Simulation summary

Task: estimate the r2SCAN + spin-orbit coupling result for cubic WNi4Pt (F-43m, no. 216).
Answer: magnetization due to electron spin 0.20 T

Task: estimate the HSE06 + spin-orbit coupling result for electron carriers in tetragonal Cu2InGaS4 (I-42m, no. 121).
Answer: peak relaxation-time-normalized power factor at 900 K with S at least 100 μV K⁻¹ in absolute value 8.5 ×10¹⁰ W/(m K² s)

Task: estimate the HSE result for tetragonal SrCuF4 (I4/mcm, no. 140).
Answer: theoretical band gap 5.25 eV

Task: estimate the r2SCAN+rVV10 result for the (001) surface of AgIn2AsSe2 (I-4m2).
Answer: surface ionization potential 5.35 eV

Q: What does vdW-DF2 give for orthorhombic Ta2NiSi3 (Fmmm, no. 69)?
A: The D(E) averaged from about 0.4 eV below to about 0.4 eV above E_F is 0.540 states/eV per atom.

Experimentally, Dy2O3 (C-type, Ia-3) has a formation enthalpy of -1863 kJ/mol (298.15 K).
Q: What does r²SCAN give for A-type Dy2O3?
A: The formation enthalpy is -3.86 eV per atom.

Q: What does r²SCAN give for tetragonal MgHgSn2As4 (I-4, no. 82)?
A: The density is 5.64 g cm⁻³, the E_compound − E_competing phases is -2 meV atom⁻¹ and the cohesive energy (E_coh) is 2.73 eV per atom.

Task: estimate the r²SCAN result for SrCaGaGeN (P21/m) (at 600 K).
Answer: frequency below which phonons contribute 50% of κ_L 54 cm-1 and frequency below which phonons contribute 90% of κ_L 110 cm-1

Task: estimate the HSE result for Si5GeSn4 (I-4m2) (at 2 GPa).
Answer: theoretical direct band gap 0.782 eV

Task: estimate the HSE result for tetragonal SrYSi (I4/mmm, no. 139).
Answer: formation enthalpy -0.50 eV per atom

Task: estimate the r2SCAN+U result for rhombohedral Ca4NiO6 (R-3c, no. 167) (T = 600 K).
Answer: median MFP of heat-carrying phonons 6.8 nm, κ-weighted median phonon speed 3.8 km/s and median heat-carrier lifetime 1.8 ps

Q: What does r2SCAN+rVV10 shifted to the HSE06 gap give for TlHg2PdBr8 (P-1)?
A: The theoretical onset–gap separation (E_onset − E_gap) is 0.06 eV, the direct absorption onset at α = 10 μm⁻¹ is 0.73 eV and the photovoltaic efficiency limit of a 0.5 μm film from direct optical transitions is 19.6 %.

Q: What does HSE give for trigonal Zn3S2Te (P3m1, no. 156)?
A: The theoretical widest DOS gap near the Fermi level E_F is 1.229 eV and the theoretical energy separation between the highest filled and lowest empty states is 1.229 eV.

Q: What does r²SCAN give for hexagonal La2ZnAl3 (P63/mmc, no. 194)?
A: The volume-normalized absorption cross section of a small nanosphere in water (400–700 nm) is 12 μm²/μm³ and the volume-normalized absorption cross section of a small nanosphere in water (700–1350 nm) is 4.4 μm²/μm³.

Q: What does r2SCAN+rVV10 give for Ni(111) on Sc2O3(110) (bixbyite structure) (remark: this method failed a lab check: a work of adhesion's change between two substrates)?
A: The ideal work of separation is 1.41 J/m^2, the work of adhesion (limited to the metal's work of cohesion) is 1.41 J/m^2 and the contact angle is 116 deg.

Q: What does a dielectric-dependent hybrid + spin-orbit coupling give for LaAl0.75Lu0.25O3/LaGaO3 on SrTiO3(001)?
A: The valence band offset E_v(LaAl0.75Lu0.25O3) − E_v(LaGaO3) is 0.328 eV, the theoretical bandgap of LaAl0.75Lu0.25O3 is 6.04 eV and the theoretical bandgap of LaGaO3 is 5.78 eV.